First-principles data

formula  space group  system  functional  result  experiment
C16H10F6N2O2Pd  P-1  -  r²SCAN+rVV10  N 2p electron count per atom (filled states) 3.6; occupied N 2p band center relative to the valence band maximum -5.78 eV; H 1s electron count per atom (filled states) 0.7; occupied H 1s band center relative to the valence band maximum -6.54 eV; Pd 4d electron count per atom (filled states) 8.6; occupied Pd 4d band center relative to the valence band maximum -2.14 eV  -
MgV2O6  P21  -  r2SCAN meta-GGA  E_hull 111 meV per atom; cohesive energy E_c 5.69 eV/atom; mass density 3.66 g/cm^3  -
BaCaMgWN4  I-4  -  DD-r²SCANH with spin-orbit coupling  calculated electronic band gap 4.3 eV  -
Ba2Pb  Pnma  -  r2SCAN meta-GGA  E_hull 0.0 meV per atom; cohesive energy E_c 3.04 eV/atom; mass density 5.88 g/cm^3; ΔH_f (incl. SOC) -0.764 eV/atom  formation enthalpy = -201 kJ/mol
Ti3In2Al  P4/mmm  -  r2SCAN meta-GGA  lightness in the CIE L*a*b* color space 76; CIE 1976 a* coordinate 0.00; CIELAB b* (+ yellow, − blue) 3; chroma (C*_ab) 3  -
Ag2TcF6  P4_2/mnm  -  r2SCAN meta-GGA  E_hull 0.0 meV per atom; cohesive energy E_c 3.84 eV/atom; mass density 4.95 g/cm^3  -
Rb2NaCrOF5  Fmm2  -  r²SCAN+U  effective DOS N_v (T = 300 K) 4.2e+20 per cm³; valence-band separation E_v1 − E_v2 within the VBM spin channel 1.33 eV; energy distance to the opposite-spin VBM 1.76 eV  -
RbMgSn  C2/m  -  r2SCAN meta-GGA  r2SCAN band gap before spin-orbit correction 0.29 eV  -
AgMg2NpO6  R3  -  r2SCAN meta-GGA  E_hull 93 meV per atom; cohesive energy E_c 5.12 eV/atom; mass density 6.60 g/cm^3; ΔH_f (incl. SOC) -2.393 eV/atom  -
GaS  R-3m  -3% uniaxial strain along [11-20], other dimensions held  HSE06+BSE  BSE refractive index at 589 nm 2.780  unstrained GaS (P63/mmc): refractive index = 2.715 (at 633 nm)
GeSb2O5  Cmc2_1  -  HSE06 hybrid DFT  calculated electronic band gap 3.6 eV  -
Ag3BiS4  I-42m  -  r2SCAN meta-GGA  mass density 5.500 g/cm^3; mean NN distance 2.524 angstrom; unit-cell parameter a 5.843 angstrom; c-axis lattice parameter 11.69 angstrom; ⟨d⟩ from the Bi site to its 4 NNs 2.560 angstrom  -